Computed values

Task: estimate the PBEsol result for TaVMoO8 [Cm, #8].
Answer: unit cell volume 291.4 Å³ and number of formula units Z 2

Q: What does r2SCAN give for Gd2Pd2In [P4/mbm, #127]?
A: The unit cell volume (Z = 2) is 224.4 Å³.

Q: What does r2SCAN give for NaAlPH [Cmc21]?
A: The unit cell volume is 275.5 Å³ and the number of atoms in the cell is 16.

Task: estimate the rVV10 result for InSe [I4/mmm].
Answer: unit cell volume (8 atoms) 211.3 Å³ and volume per atom 26.42 Å³

Q: What does r2SCAN give for HfZrI8 [P2/c, #13]?
A: The unit cell volume is 877.6 Å³, the number of formula units Z is 2 and the volume per atom is 43.88 Å³.

Q: What does r2SCAN give for Ti4FeRh [P4/mmm]?
A: The unit cell volume is 88.05 Å³ and the number of atoms in the cell is 6.

Task: estimate the PBE result for NaLiV2O4 [P-3m1, #164].
Answer: unit cell volume 72.04 Å³, number of atoms in the cell 8 and volume per atom 9.005 Å³

Task: estimate the r2SCAN result for SrIrGa6 [P4/mmm, #123].
Answer: unit cell volume 154.0 Å³ and number of formula units Z 1

Q: What does r2SCAN give for Rh2BiSb [P21/m, #11]?
A: The unit cell volume (8 atoms) is 157.2 Å³.

Task: estimate the PET-OMat-S (machine-learned potential) result for CdHg2S3 [Imm2].
Answer: unit cell volume 320.3 Å³ and number of formula units Z 2

Q: What does r2SCAN give for Ca3SnO4 [R3m, #160]?
A: The unit cell volume (hexagonal axes) is 350.9 Å³ and the number of formula units Z is 3.

Task: estimate the r2SCAN result for Sc2Ti4O11 [C2/c, #15].
Answer: unit cell volume (Z = 4) 726.2 Å³

Q: What does PBE+D3(BJ) give for CaHgCl4 [P-4m2, #115]?
A: The unit cell volume is 154.5 Å³ and the number of atoms in the cell is 6.

Q: What does r2SCAN give for BiAlO3 [Pmc21, #26]?
A: The unit cell volume is 117.0 Å³, the number of formula units Z is 2 and the volume per atom is 11.70 Å³.

Task: estimate the PBEsol+D3(BJ) result for AgIn2 [P63/mmc, #194].
Answer: unit cell volume (6 atoms) 123.9 Å³

Task: estimate the PET-MAD-S 1.6 (machine-learned potential) result for wurtzite ZnSe [P63mc, #186].
Answer: unit cell volume (4 atoms) 91.13 Å³